DFT results

According to DFT-PBEsol, trigonal Hf$_3$Si$_5$C$_8$ (P3m1) has a cell volume (16 atoms) of 196.6 Å³.
According to DFT-r2SCAN, orthorhombic BaInGaO$_4$ (Imma) has a cell volume (28 atoms) of 410.5 Å³.
According to mBEEF, hexagonal ScPt$_2$Ga (P6$_3$/mmc) has a cell volume (Z = 2) of 133.5 Å³ and a volume per atom of 16.69 Å³.
At the r²SCAN+D3(BJ) level, KIrS2 (P-3m1) shows a cell volume (Z = 1) of 79.91 Å³.